A sheet of 2H-TaS2 (4 layers) was studied in PBE+D3(BJ), where its cleavage energy equals 0.6 J/m^2. A sheet of SnSSe [No. 11] (1 layer) was studied in PET-OMAD-S+D3(BJ) (machine-learned potential), where its cleavage energy equals 0.5 J/m^2. A sheet of W2S3Se [No. 31] (2 layers) was studied in PBE+D3(BJ), where its cleavage energy equals 0.6 J/m^2. A sheet of 1T-Nb2CS2 [No. 164] (3 layers) was studied in PBE+D3(BJ), where its cleavage energy equals 0.6 J/m^2. A sheet of WSeS [C2/m] (1 layer) was studied in SevenNet-0+D3(BJ) (machine-learned potential), where its cleavage energy equals 0.5 J/m^2. A sheet of InGaSe2 [R3m] (2 layers) was studied in DFT-LDA (remark: doubtful: it includes the strain energy of another functional's geometry), where its cleavage energy equals 0.2 J/m^2. Within PBE+D3(BJ), a sheet of NbWS4 [No. 8] (2 layers) is found to have a cleavage energy of 0.6 J/m^2. Within PBE+D3(BJ), a sheet of InGaSSe [No. 160] (2 layers) is found to have a cleavage energy of 0.3 J/m^2. Within MACE-MPA-0+D3(BJ) (machine-learned potential), a sheet of W4MoS10 [No. 8] (1 layer) is found to have a cleavage energy of 0.5 J/m^2. A sheet of ZrTiSn2S8 [No. 3] (2 layers) was studied in DFT-LDA, where its cleavage energy equals 0.2 J/m^2. Within r2SCAN+rVV10, a sheet of Ge2Sb4SeTe7 [Cm] (1 layer) is found to have a cleavage energy of 0.3 J/m^2. Within PBE+D3(BJ), a sheet of Ga2SeS [P3m1] (3 layers) is found to have a cleavage energy of 0.3 J/m^2. Within PET-OMAD-S+D3(BJ) (machine-learned potential), a sheet of MoSSe [P-3m1] (1 layer) is found to have a cleavage energy of 0.9 J/m^2. Within PBE+D3(BJ), a sheet of TiSSe [No. 156] (3 layers) is found to have a cleavage energy of 0.6 J/m^2. Within PET-OMAD-S+D3(BJ) (machine-learned potential), a sheet of Bi2InSbTe6 [No. 8] (2 layers) is found to have a cleavage energy of 0.7 J/m^2. Within DFT-LDA, a sheet of VS2 [R-3m] (1 layer) is found to have a cleavage energy of 0.4 J/m^2. A sheet of BiInI2Br4 [No. 1] (2 layers) was studied in rVV10, where its cleavage energy equals 0.2 J/m^2. A sheet of NbSnS4 [No. 10] (2 layers) was studied in PBE+D3(BJ), where its cleavage energy equals 0.4 J/m^2. A sheet of NbWTe4 [No. 8] (3 layers) was studied in rVV10, where its cleavage energy equals 0.5 J/m^2. Within PBE+D3(BJ), a sheet of TaNbO2S2 [No. 8] (1 layer) is found to have a cleavage energy of 0.5 J/m^2. Within rev-vdW-DF2, a sheet of WMoVS6 [No. 8] (2 layers) is found to have a cleavage energy of 0.4 J/m^2. Within PBE+D3(BJ), a sheet of SnGeSe4 [No. 10] (2 layers) is found to have a cleavage energy of 0.4 J/m^2. Within PBE+D3(BJ), a sheet of BiSbSTe2 [R3m] (1 layer) is found to have a cleavage energy of 0.5 J/m^2. A sheet of SnO2 [No. 186] (1 layer) was studied in rev-vdW-DF2, where its cleavage energy equals 0.3 J/m^2. A sheet of InSbSe3 [No. 160] (2 layers) was studied in rVV10, where its cleavage energy equals 0.4 J/m^2. A sheet of Mo2SeTe3 [No. 11] (2 layers) was studied in rev-vdW-DF2, where its cleavage energy equals 0.4 J/m^2. A sheet of graphite (C) [No. 194] (3 layers) was studied in rev-vdW-DF2, where its cleavage energy equals 0.4 J/m^2. A sheet of Ta3NbS8 [No. 164] (1 layer) was studied in r2SCAN+D3(BJ), where its cleavage energy equals 0.5 J/m^2. Within rev-vdW-DF2, a sheet of SnGeS2Se2 [No. 12] (2 layers) is found to have a cleavage energy of 0.3 J/m^2. A sheet of Bi2Te2Se [R-3m] (1 layer) was studied in PBE+D3(BJ), where its cleavage energy equals 0.4 J/m^2. A sheet of berndtite (SnS2) [No. 164] (1 layer) was studied in PBE+D3(BJ), where its cleavage energy equals 0.3 J/m^2. A sheet of ScNbS4 [No. 10] (3 layers) was studied in PBE+D3(BJ), where its cleavage energy equals 0.5 J/m^2.